Calculated properties

H4 Mn1 Ti1 in P4/mmm | r2SCAN, harmonic, at constant volume | molar heat capacity at constant volume at 298 K (harmonic, r²SCAN) 59.4 J/(mol K)